Calculated properties

According to r²SCAN+rVV10, FeGaN₂ in I4̄2d, no. 122 has a unit cell volume of 179.8 Å³, a number of formula units Z of 4 and a volume per atom of 11.24 Å³.
At the CHGNet 0.3.0 (machine-learned potential) level, ordered Mg₀.₅Zn₀.₅O in P3m1, no. 156 shows a unit cell volume (4 atoms) of 49.29 Å³.
According to GGA-PBE, 2H-gallium arsenide has a unit cell volume of 95.94 Å³ and a number of formula units Z of 2.
According to r²SCAN+U, CoFeVO₄ in Imma, no. 74 has a unit cell volume of 296.5 Å³ and a number of atoms in the cell of 28.
At the r2SCAN meta-GGA level, Tl₂HSCl in P4mm, no. 99 shows a unit cell volume of 124.8 Å³ and a number of atoms in the cell of 5.
At the r²SCAN+rVV10 level, GeB₄O₈ in C2/c, no. 15 shows a unit cell volume of 545.5 Å³ and a number of atoms in the cell of 52.
According to GGA-PBEsol, MgBe₄SSe₄ in Imm2, no. 44 has a unit cell volume (Z = 2) of 358.1 Å³.
At the GGA-PBEsol level, GeNbCSn in P3m1, no. 156 shows a unit cell volume of 72.67 Å³ and a number of atoms in the cell of 4.